| Formula | Symmetry | System | Theory | Result | experiment |
|---|---|---|---|---|---|
| Al12 O19 Sr1 | P6$_{3}$mc, no. 186 | - | r²SCAN shifted to the HSE06 gap | refractive index at long wavelengths 1.71; electronic permittivity 2.93; refractive index at 589 nm 1.73; birefringence at long wavelengths 0.007; birefringence at 589 nm 0.007; Abbe number 81 | Al12 O19 Sr1 (P63/mmc): refractive index 1.702 (at 589 nm, in the basal plane) |
| C5 Si2 Ta2 Ti1 | P3m1, no. 156 | - | HSE06 | calculated band gap 0.0 eV | - |
| O4 Pb3 | Pbam, no. 55 | under 9 GPa | HISS | calculated smallest direct gap 1.945 eV; hole mass (harmonic mean over directions) 0.302 m_e | - |
| Cu3 Nb2 O8 | P$\bar{1}$, no. 2 | temp. 600 K | r2SCAN | frequency below which heat is carried (50%) 64 cm-1; frequency below which heat is carried (90%) 221 cm-1 | - |
| Na2 O4 Pu1 | Pbam, no. 55 | - | r2SCAN | electron mass (along c) 1.1 m_e; electron mass (along a) 20 m_e | - |
| As1 Sc2 Zr1 | Cmcm, no. 63 | - | r2SCAN | quadrupole coupling size (As) 27.5 MHz; highest NQR line (As) 13.8 MHz | - |
| Ca1 In1 Ir1 | Pnma, no. 62 | - | r²SCAN+rVV10 | volume 22 Å³/atom | - |
| La7 Pt5 | C2/m, no. 12 | - | r2SCAN | plasma frequency 2.39 eV; rms Fermi velocity 2.92 ×10⁵ m/s; resistivity times mean free path 27.1 ×10⁻¹⁶ Ω m²; lowest plasma frequency 2.26 eV; highest plasma frequency 2.57 eV; resistivity times mean free path along best axis 24.1 ×10⁻¹⁶ Ω m² | - |